We ran r²SCAN on BrClCsInO3Te (No. 14) and found that its shear elastic modulus is 9 GPa and its modulus of elasticity is 23 GPa.
When Cu2Ag2Sn intermetallic (No. 83) is calculated with r2SCAN+rVV10, the shear elastic modulus is 29 GPa and the modulus of elasticity is 81 GPa.
We ran r²SCAN on Hf2Pd2Au intermetallic (No. 63) and found that its shear elastic modulus is 57 GPa and its modulus of elasticity is 154 GPa.
When scandium titanium nitride (ScTi2N3) (No. 12) is calculated with r²SCAN, the shear elastic modulus is 192 GPa and the modulus of elasticity is 464 GPa.
When titanium carbide (Ti8C5) (No. 166) is calculated with r²SCAN, the shear elastic modulus is 123 GPa, the modulus of elasticity is 301 GPa, the transverse contraction ratio is 0.22, the theoretical density is 4.58 g/cc, the bulk modulus B is 179 GPa and the universal anisotropy factor A_U is 0.19.
When potassium lithium aluminum phosphide (K2LiAlP2) (No. 72) is calculated with r²SCAN, the shear elastic modulus is 21.0 GPa, the modulus of elasticity is 51.5 GPa, the transverse contraction ratio is 0.23, the theoretical density is 2.09 g/cc, the bulk modulus B is 30.8 GPa and the universal anisotropy factor A_U is 0.73.
We ran r²SCAN on In2Rh3O8 (C2/m) and found that its shear elastic modulus is 48.3 GPa, its modulus of elasticity is 132 GPa, its transverse contraction ratio is 0.37, its theoretical density is 7.16 g/cc, its bulk modulus B is 169 GPa and its universal anisotropy factor A_U is 0.58.
We ran r2SCAN+rVV10 on HgO14SrTa3Tl3 (No. 166) and found that its shear elastic modulus is 70 GPa and its modulus of elasticity is 184 GPa.
We ran r2SCAN+rVV10 on magnesium titanium chloride (MgTiCl6) (No. 162) and found that its shear elastic modulus is 8 GPa and its modulus of elasticity is 20 GPa.
We ran r²SCAN on cobalt platinum silicide (CoPtSi) (No. 216) and found that its shear elastic modulus is 81.6 GPa, its modulus of elasticity is 211 GPa, its transverse contraction ratio is 0.29, its theoretical density is 11.3 g/cc, its bulk modulus B is 168 GPa and its universal anisotropy factor A_U is 0.31.
We ran r²SCAN on rubidium hafnium oxide (Rb4HfO4) (No. 2) and found that its shear elastic modulus is 13.0 GPa, its modulus of elasticity is 34.6 GPa, its transverse contraction ratio is 0.33, its theoretical density is 4.73 g/cc, its bulk modulus B is 33.3 GPa and its universal anisotropy factor A_U is 0.76.
When lithium zirconium telluride (LiZr3Te6) (No. 164) is calculated with r2SCAN+rVV10, the shear elastic modulus is 24 GPa and the modulus of elasticity is 57 GPa.